Simulation summary

| Crystal | Functional | Remark | Result |
|---|---|---|---|
| Ti<sub>3</sub>Cu<sub>4</sub>/diamond (111) | r2SCAN with HSE06 band edges | this method failed its lab check | electron injection barrier 3.83 eV; hole injection barrier 1.47 eV |
| Pd (111)/rock salt-type NaF (001) | r2SCAN+rVV10 with HSE06 band edges | - | electron injection barrier 4.58 eV |
| AgMg (110)/β-YF3-type YF<sub>3</sub> (010) | r2SCAN+rVV10 with HSE06 band edges | - | electron injection barrier 2.87 eV |
| Fm-3m YH2(111) on Fm-3m Rb2O(111) | r2SCAN+rVV10 with HSE06 band edges | this method failed a lab check: a barrier's change between two metals on one substrate | electron injection barrier 2.01 eV; hole injection barrier 0.74 eV |